Simulation summary

## K₃La₂AcS₆ in C2/m
r2SCAN+rVV10 results
field gradient Vzz (La): 5.28 ×10²¹ V/m²
field gradient's asymmetry (La): 0.02
quadrupole coupling size (La): 26.3 MHz
highest NQR line (La): 5.64 MHz
field gradient Vzz (Ac): 16.3 ×10²¹ V/m²
field gradient's asymmetry (Ac): 0.03